Calculated properties

With r2SCAN meta-GGA, we obtain for Mo5GeB2 (I4/mcm) a net magnetic moment of 0.00 μB/formula unit.
Calculations on Np3Si5 (P-62m) with r2SCAN meta-GGA yield a net moment per formula unit of 0.00 μB.
With HSEsol, we obtain for BaMg16Zn15Te32 (I-42m) a magnetic moment of 0.00 μB per formula unit.
With r2SCAN meta-GGA, we obtain for K2BaMg2Pb5 (Immm) a magnetic moment of 0.00 μB/formula unit.
With DFT (PBEsol), we obtain for SrCaHfMnO6 (Pmmm) (remark: another spin order may be lower) a magnetic moment of 3.0 μB/formula unit.
Calculations on Na2AgPbF5 (Cmc21) with r2SCAN meta-GGA yield a total spin moment of 0.00 μB/formula unit.
Calculations on fluorite-type cobalt disilicide (Fm-3m) with DFT (PBEsol) yield a net moment per formula unit of 0.00 μB.
With HSE06 hybrid DFT, we obtain for Mn2Fe2Pd3 (Imm2) (remark: another spin order may be lower) a magnetic moment of 14.38 μB/formula unit.
Calculations on CaFeF6 (P21/c) with r²SCAN+U (remark: the magnetic order is undecided) yield a magnetic moment of 0.00 μB/formula unit.
With rev-vdW-DF2, we obtain for BIBO (bismuth triborate) a total magnetic moment of 0.00 μB per formula unit.
Calculations on CrCoB8 (P2/m) with r2SCAN meta-GGA yield a magnetic moment per formula unit of 0.00 μB.
Calculations on SrCaTiFeO6 (F-43m) with DFT (PBEsol) (remark: another spin order may be lower) yield a net magnetic moment of 2.00 μB/formula unit.
Calculations on Y4BSe3 (Cmmm) with r2SCAN meta-GGA yield a net moment per formula unit of 0.00 μB.
With r2SCAN meta-GGA, we obtain for Ag3Co3Sn2 (R-3m) (remark: another spin order may be lower) a total magnetic moment of 4.41 μB per formula unit.
With r²SCAN+rVV10, we obtain for Tl3NbTe4 (I-43m) a total magnetic moment of 0.00 μB per formula unit.
Calculations on CrSnTe3 (R-3) with r²SCANh yield a magnetic moment per formula unit of 3.0 μB.
With r²SCAN+U, we obtain for LaCr3(BO3)4 (lanthanum chromium borate) (R32) a net magnetic moment of 9.0 μB per formula unit.
Calculations on Be3Al2Si6O18 (P6/mcc) with DFT (PBEsol) yield a total spin moment per formula unit of 0.00 μB.
With HSE06 hybrid DFT, we obtain for Sb5O6Cl3 (R-3c) a total spin moment of 0.00 μB/formula unit.
Calculations on Ti3Ru3AsP2 (P-62m) with r²SCAN+rVV10 yield a magnetic moment of 0.00 μB per formula unit.
Calculations on Pb(OH)2 (lead hydroxide) (Fdd2) with DFT (PBE) yield a net moment of 0.00 μB/formula unit.
Calculations on hexagonal Ge2Sb2Te5 (P-3m1) with r²SCAN+D4 yield a net magnetic moment per f.u. of 0.00 μ_B.
With r2SCAN meta-GGA, we obtain for HfAu2Zn (Fm-3m) a net magnetic moment of 0.00 μB per formula unit.
Calculations on KRa2LaO4 (Cmmm) with r2SCAN meta-GGA yield a magnetic moment of 0.00 μB per formula unit.